First-principles data

HSE06 run on YAgOTe (P4/nmm) finished: clamped-ion dielectric permittivity ε(∞) = 7.33, refractive index (RI) = 2.71, birefringence Δn = 0.072, reflectance in the transparent region below the gap = 0.212, clamped-ion polarisability = 13.2 Å³ per formula unit
GGA-PBEsol run on hexagonal B2Ba3Hf3O12 (P-62m, No. 189) finished: calculated band gap = 3.79 eV
r²SCAN run on hexagonal CSbTiZr (P-6m2, No. 187) finished: intensity reflection coefficient at 450 nm = 40 %, intensity reflection coefficient at 550 nm = 54 %, intensity reflection coefficient at 633 nm = 55 %, intensity reflection coefficient at 650 nm = 55 %
r2SCAN shifted to the HSE06 gap run on monoclinic AgF6KRb (Cm, No. 8) finished: RI at 589 nm (7° from the c axis) = 1.77, n (E ∥ b, λ = 589 nm) = 1.86, n (λ = 589 nm, E nearly ⊥ bc) = 2.04
Boltzmann equation in PET-MAD, on a structure that the potential relaxed and DFT didn't run on trigonal K3NaO6S2 (P-3m1, No. 164), temperature: 300 finished: relative coherence contribution to the lattice thermal conductivity at 300 K (BTE, machine-learned potential) = 23.19 %, four-phonon scattering rate normalized to the total rate for heat-carrying phonons at 300 K (BTE with MLP force constants) = 29.9 %, thermal-conductivity-weighted median phonon mean free path at 300 K from the BTE with a machine-learning interatomic potential = 7.3 nm, lattice thermal conductivity along the a axis at 300 K from the Boltzmann transport equation with a machine learning interatomic potential = 1.36 W/(m K), lattice contribution to the thermal conductivity along b at 300 K (Boltzmann transport, ML interatomic potential) = 1.36 W/(m K), κ_L along c at 300 K (MLIP-BTE) = 0.92 W/(m K)
GGA-PBEsol run on MnGaAl2 (I4/mmm) finished: mean atomic volume = 13.8 Å³/atom
HSE06 run on monoclinic LiPu2S6Tl3 (C2/m, No. 12) finished: calculated band gap = 1.22 eV
r²SCAN run on rhombohedral C2InKO6 (R-3, No. 148), at 300 K finished: percentage ratio of third-order to harmonic forces under classical thermal sampling = 14